Formula; Space group; Theory; Remark; Result
rhombohedral Ca2LuCu2Si2S; #166; r²SCAN; -; magnetic moment 0.00 μB per formula unit
monoclinic Sr7Fe2Se10; #12; r²SCAN; -; total magnetic moment per formula unit 0.00 μB
monoclinic AgFe3F10; #9; PBE+U; -; magnetic moment per formula unit 0.00 μB
SrCa3Pu2N6; C2/m; r²SCAN; -; total magnetic moment per formula unit 6.0 μB
Zr3Bi2N2; P-3m1; r²SCAN; -; magnetic moment 0.00 μB per formula unit
monoclinic SrMn3O6; #12; r²SCAN; another spin order may be lower; magnetic moment per formula unit 11.0 μB
tetragonal TaFePtNi; #99; GGA-PBEsol; another spin order may be lower; total magnetic moment 3.44 μB per formula unit
orthorhombic Al4Si3O12; #18; r²SCAN; -; total magnetization per formula unit 0.00 Bohr magnetons
orthorhombic TaNb6Al; #25; r²SCAN; -; total magnetic moment 0.00 μB per formula unit
orthorhombic Sr3AgNiO5; #44; r²SCAN; -; net moment per formula unit 0.00 μB
tetragonal FeSnAl; #107; HSE03; other calculations of this phase find no net moment; total magnetic moment per formula unit 1.19 μB
cubic MnNi7; #225; r²SCAN; -; total magnetic moment 8.57 μB/formula unit